Fm-3m MgO(100) on I4/m Ba2CaWO6(001) by r²SCAN+rVV10 with HSE06 band edges → band offset VBM(film) − VBM(substrate) 0.376 eV, band offset CBM(film) − CBM(substrate) 2.82 eV
K5Y2Si4O13F (P21/m), Cl on O's site, site 2e at 0.72 0.25 0.49 by r²SCAN with HSE06 band edges → charge-state transition level (+1/-1) referenced to the VBM 4.72 eV, charge-state transition level (+1/-1) under the CBM 1.45 eV
Cd2MnO4 (Pbam) by r²SCAN+rVV10 → E<sub>f</sub> -1.65 eV atom⁻¹
monoclinic NiGeO<sub>3</sub> (C2/m, No. 12) by r²SCAN+U → E<sub>f</sub> -1.65 eV atom⁻¹
CeIn3Br6 (P21/c) by r²SCAN+U → total magnetic moment per atom 0.10 μ_B/atom
trigonal Ge<sub>3</sub>Si<sub>2</sub>C (P3m1, No. 156) by SevenNet-0 (machine-learned potential) (remark: without LO-TO splitting) → top zone-centre optical mode 677 cm⁻¹
pyrochlore V<sub>2</sub>Lu<sub>2</sub>O<sub>7</sub>, pressure: 9 GPa by DFT (PBEsol) (remark: without LO-TO splitting) → top zone-centre optical mode 696 cm⁻¹
amorphous In54Ga37Hf9 oxide by r²SCAN+rVV10 (remark: a learned potential made the glass; this method failed its lab check; its conductivities tend to be low) → κ<sub>AF</sub> at 600 K 0.907 W m-1 K-1
cubic AlBe<sub>4</sub>Pt (F-43m, No. 216) by DFT (r2SCAN) → bulk modulus B<sub>0</sub> 166 GPa
MgCd3F8 (Immm) by hybrid DFT (HSE06) → computed bandgap energy 5.56 eV
monoclinic MoRe<sub>2</sub>S<sub>5</sub>Te (Cm, No. 8) by HSE06+D3(BJ) (remark: doubtful) → computed bandgap energy 0.30 eV
zinc-blende GaAs (F-43m), Cr on Ga's site, in the growth that favours it most by r²SCAN with HSE06 band edges → formation energy at the VBM for charge state +1 1.12 eV, formation energy at the VBM for charge state 0 1.31 eV, formation energy at the VBM for charge state -1 2.14 eV, formation energy at the VBM for charge state -2 3.66 eV
LiAlSi2O6 (C2/c), F on O's site, site 8f at 0.13 0.27 0.7 by hybrid DFT (HSE06) → charge-state transition level (+1/-1) referenced to the VBM 5.93 eV, charge-state transition level (+1/-1) under the CBM 1.61 eV
Mo<sub>2</sub>B(001) [I4/mcm] on YScO<sub>3</sub>(001) [Pnma], fit 2 by r²SCAN+rVV10 with HSE06 band edges (remark: this method failed a lab check: a barrier's change between two metals on one substrate) → Schottky barrier Φ<sub>n</sub> 2.15 eV, Schottky barrier Φ<sub>p</sub> 4.15 eV
orthorhombic HfYB<sub>4</sub> (Immm, No. 71) by DFT (r2SCAN) → electron-phonon coupling constant λ 0.266, electronic mean free path ℓ at 300 K 16.60 nm
monoclinic N<sub>2</sub>H<sub>8</sub>NbOF<sub>5</sub> (C2/c, No. 15) by hybrid DFT (HSE06) → computed bandgap energy 6.36 eV
ScTiRuO6 (P-31c, #163) by DFT (r2SCAN) → bulk modulus B<sub>0</sub> 187 GPa
Ta2MoFe6 (P63/mmc), u: 6.4, double counting: fixed, bands: pbesol, kelvin: 600 by PBEsol+DMFT at 600 K with U = 6.4 eV and a fixed double counting → magnetic-ion contribution to the states at the poorer edge of the DMFT gap (0 if there is no gap or a wide band sets it) 0.00 %
MoSe<sub>2</sub>(0001) [P6<sub>3</sub>/mmc] covered by Ag<sub>2</sub>MoO<sub>4</sub>(111) [Fd-3m] by r²SCAN+rVV10 → ideal work of separation (W<sub>sep</sub>) 0.561 J m⁻², shortest nearest-neighbor distance across the interface 2.81 Å, interface dipole 1.43 eV
trigonal La<sub>2</sub>GeBr<sub>2</sub> (P-3m1, No. 164) by rev-vdW-DF2 → bulk modulus B<sub>0</sub> 26 GPa
Ca3Cm2Sb3O14 (P-1) by DFT (r2SCAN) → computed band gap of the insulating spin channel 3.31 eV
rhombohedral GeSbSe<sub>3</sub> (R-3, No. 148), uniaxially strained by -0.5% along [1-100] by rVV10 → V/N 27.6 Å³/atom
tetragonal ScGe<sub>2</sub> (I4<sub>1</sub>/amd, No. 141) by DFT (r2SCAN) → shear modulus of elasticity 60.4 GPa, E 147 GPa, Poisson's ratio (μ) 0.22, density 5.72 g/cm3, bulk modulus (K) 83.6 GPa, universal anisotropic index 0.47
orthorhombic Ag<sub>2</sub>BrF<sub>2</sub> (Immm, No. 71) by DFT (r2SCAN) → real part ε<sub>1</sub> of the complex permittivity for 633 nm light -3.7, imaginary permittivity ε″ at 633 nm 2.2
monoclinic Ag<sub>3</sub>Rb<sub>2</sub>Cl<sub>5</sub> (C2/m, No. 12) by r²SCAN+rVV10 → effective hole mass along the crystallographic c axis 0.89 mₑ, hole eff. mass (b direction) 16 mₑ
monoclinic VKCs<sub>2</sub>I<sub>6</sub> (C2/m, No. 12) by r²SCAN+U+rVV10 → electron DOS mass m<sub>de</sub> 3.6 mₑ, electron effective density of states (Nc) at 300 K 1.7e+20 cm^-3, ΔE to next CB (same spin) 0.94 eV, absolute energy difference between the majority- and minority-spin conduction band edges 1.26 eV, effective mass (holes) 1.7 mₑ, m<sub>h</sub>* (DOS) 3.5 mₑ
monoclinic MoCrSr<sub>2</sub>O<sub>6</sub> (C2/m, No. 12) by r²SCAN+U → average partial charge on strontium by Bader partitioning 1.63 e, average partial charge on chromium by Bader partitioning 1.91 e, average partial charge on molybdenum by Bader partitioning 2.61 e, average partial charge on oxygen by Bader partitioning -1.30 e
Sr2LaMg (P4mm) by DFT (r2SCAN) → interband contribution to ε<sub>2</sub> at 0.5 eV 38, interband contribution to ε<sub>2</sub> at 0.75 eV 42, interband contribution to ε<sub>2</sub> at 1 eV 40, interband contribution to ε<sub>2</sub> at 1.25 eV 23, interband contribution to ε<sub>2</sub> at 1.5 eV 22, interband contribution to ε<sub>2</sub> at 2 eV 11
Sr2AuAl3 (Fmmm) by DFT (r2SCAN) → electronic DOS at the Fermi energy 0.55 per eV per atom
ZrTiBi (P4/nmm) by DFT (r2SCAN) → magnitude of the Ti spin magnetic moment with spin-orbit coupling 0.38 Bohr magnetons
hexagonal Ga<sub>2</sub>Co<sub>3</sub>Dy (P6/mmm, No. 191) by DFT (r2SCAN) (remark: metallic, and in good metals electrons carry most of the heat) → K/μ 2.23, longitudinal speed of sound 4.87 km/s, transverse acoustic velocity 2.58 km/s, Debye velocity 2.88 km/s, Debye temperature 350 K, minimum lattice contribution to the thermal conductivity 0.93 W m-1 K-1
P4/nmm BiOI(001) on Pm-3m BaSnO3(100) by r²SCAN+rVV10 with HSE06 band edges → band offset VBM(film) − VBM(substrate) -0.812 eV, band offset CBM(film) − CBM(substrate) -1.39 eV